Computed values

We ran DFT-r2SCAN on tetragonal BMgNi2Rh (P4/mmm) and found that its resistivity–mean free path product along the worst axis is 133 ×10⁻¹⁶ Ω m².
We ran DFT-r2SCAN on NiB (P212121) and found that its resistivity–mean free path product along the worst axis is 17.7 ×10⁻¹⁶ Ω m².
We ran DFT-r2SCAN on tetragonal Ir5ScY4 (P4/mmm) and found that its resistivity–mean free path product along the worst axis is 21.2 ×10⁻¹⁶ Ω m².
We ran DFT-r2SCAN on orthorhombic AlY2 (Cmcm) and found that its resistivity–mean free path product along the worst axis is 28.9 ×10⁻¹⁶ Ω m².